Calculated properties

Formula; Symmetry; Theory; Remark; Result
KLiMnO3; Cmcm, #63; DFT-r2SCAN; -; total magnetization per formula unit 0.00 μB
double perovskite Ba2CoWO6; -; r²SCAN+U; -; magnetic moment per formula unit 0.00 μB
FePtNi2; Pmmm, #47; vdW-DF-cx; another spin order may be lower; net moment per formula unit 4.29 μB
Ti2W3C3; C2/m; DFT-r2SCAN; -; net magnetic moment 0.00 μB/formula unit
MoTaV2O8; Cm, #8; DFT-PBE; another spin order may be lower; magnetic moment per formula unit 5.00 μB
Zn3FeInO6; R3m, #160; r²SCAN+U; -; magnetic moment per formula unit 0.00 μB
γ-TiAl; P4/mmm, #123; MS2; in its own antiferromagnetic order; magnetic moment 0.00 μB/formula unit
Th2Be2C; R-3m, #166; DFT-r2SCAN; -; total spin moment 0.00 μB/formula unit
Ba(N3)Cl; P21/m, #11; DFT-r2SCAN; -; net magnetic moment 0.00 μB per formula unit
W2Al4Si; C2/m, #12; DFT-r2SCAN; -; magnetic moment 0.00 μB per formula unit
Sr2FeTiO6; Fm-3m, #225; r²SCAN+U; -; total spin moment per formula unit 0.00 μB
Nd3SiN; Pm-3m, #221; LDA+U; another spin order may be lower; total spin moment per formula unit 9.49 μB